{"formula": "CoGa4Al", "sg": "I4/mcm", "xc": "r2SCAN", "superconducting gap Δ [meV]": 0.51, "relative spread of the superconducting gap [%]": 55, "superconducting London penetration depth [nm]": 87, "superconducting coherence length [nm]": 90, "renormalized Sommerfeld coefficient γ0(1 + λep) [mJ/(K² mol of formula units)]": 8.8, "total DOS at the Fermi level (both spins) [per eV per atom]": 0.37}